{"compound": "YScH₂Br₄", "space_group": "P6̄m2, hexagonal", "method": "r²SCAN+rVV10 shifted to the HSE06 gap", "refractive index at 589 nm (across c)": 2.29, "refractive index at 589 nm (along c)": 2.16}
{"compound": "C4H8B8N2", "space_group": "C2/c", "method": "r²SCAN+rVV10 shifted to the HSE06 gap", "refractive index at 589 nm (along b)": 1.72, "refractive index at 589 nm (nearly perpendicular to the ab plane)": 1.73, "refractive index at 589 nm (at 9° from a)": 2.05}